Computed values

Calculations on ZnGeSe2 (space group P3m1) with r2SCAN and r2SCAN+rVV10 yield an ordinary index of refraction n_o (E ⊥ c) of 3.337 and a n_c of 3.098.
Calculations on InAlN2 (space group Pmc21) with r2SCAN meta-GGA yield a refractive index for light polarized along the a axis of 2.316, an index of refraction for b-polarized light of 2.350 and a n_c of 2.372.
Calculations on monoclinic Hf₂Se₃S₃ (space group Pm) with r2SCAN and r2SCAN+rVV10 yield a refractive index n for polarisation along θ = 3° from z, φ = 180° from x of 2.338, a refractive index n for polarisation along θ = 87° from z, φ = 0° from x of 2.928 and an index of refraction for b-polarized light of 3.005.
Calculations on CaGeN2 (space group I-42d) with r2SCAN meta-GGA yield an ordinary index of refraction n_o (E ⊥ c) of 2.301 and a n_c of 2.230.
Calculations on KLaSiS4 (space group P21) with r2SCAN and r2SCAN+rVV10 yield a refractive index n for polarisation along θ = 3° from z, φ = 0° from x of 1.940, an index of refraction for b-polarized light of 2.148 and a refractive index n for polarisation along θ = 87° from z, φ = 180° from x of 2.190.
Calculations on orthorhombic SrCaZnAs₂ (space group Cmc2₁) with r2SCAN meta-GGA yield a refractive index for light polarized along the a axis of 3.055, an index of refraction for b-polarized light of 2.982 and a n_c of 3.024.
With r2SCAN and r2SCAN+rVV10, we obtain for tetragonal AgCuAl₂Te₄ (space group I4̄) an ordinary index of refraction n_o (E ⊥ c) of 2.863 and a n_c of 2.848.
With r2SCAN meta-GGA, we obtain for rhombohedral InAlAs₂ (space group R3m) an ordinary index of refraction n_o (E ⊥ c) of 3.125 and a n_c of 3.146.